DFT-r2SCAN run on ScHfCuZn (F-43m, cubic) finished: Sc spin moment magnitude (with SOC) = 0.21 Bohr magnetons, Hf spin moment magnitude (with SOC) = 0.21 Bohr magnetons, total spin magnetic moment with spin-orbit coupling = 0.79 μB per formula unit
DFT-r2SCAN run on Y10PtAl3 (P63/mmc) finished: Y spin moment magnitude (with SOC) = 0.09 Bohr magnetons, total spin magnetic moment with spin-orbit coupling = 2.23 μB per formula unit
DFT-r2SCAN run on KMnOsO6 (P312, trigonal) finished: Mn spin moment magnitude (with SOC) = 2.42 Bohr magnetons, Os spin moment magnitude (with SOC) = 0.40 Bohr magnetons
r2SCAN+U run on La5MnOs3O16 (P-1) finished: Mn spin moment magnitude (with SOC) = 4.12 Bohr magnetons
r2SCAN+U run on CrReO4 (C2/m, monoclinic) finished: Cr spin moment magnitude (with SOC) = 2.34 Bohr magnetons, Re spin moment magnitude (with SOC) = 0.36 Bohr magnetons
r2SCAN+rVV10 run on Cs3Ca2NpS6 (C2/m, monoclinic) finished: Np spin moment magnitude (with SOC) = 2.19 Bohr magnetons, total spin magnetic moment with spin-orbit coupling = 1.90 μB per formula unit
r2SCAN+rVV10 run on Rb3Y2PuSe6 (C2/m, monoclinic) finished: Pu spin moment magnitude (with SOC) = 4.65 Bohr magnetons, total spin magnetic moment with spin-orbit coupling = 4.86 μB per formula unit
r2SCAN+rVV10 run on Li2PaI6 (P-31c) finished: Pa spin moment magnitude (with SOC) = 0.96 Bohr magnetons
DFT-r2SCAN run on HfCoCuAl (P-3m1, trigonal) finished: Co spin moment magnitude (with SOC) = 0.96 Bohr magnetons
r2SCAN+U run on BiCr2WO8 (Cmmm, orthorhombic) finished: Cr spin moment magnitude (with SOC) = 2.41 Bohr magnetons, total spin magnetic moment with spin-orbit coupling = 0.27 μB per formula unit
r2SCAN+U run on Mn2PaTaO8 (Imm2, orthorhombic) finished: Mn spin moment magnitude (with SOC) = 3.18 Bohr magnetons, total spin magnetic moment with spin-orbit coupling = 8.00 μB per formula unit
DFT-r2SCAN run on Ba2UBe2P4 (C2/m, monoclinic) finished: U spin moment magnitude (with SOC) = 1.71 Bohr magnetons, total spin magnetic moment with spin-orbit coupling = 1.84 μB per formula unit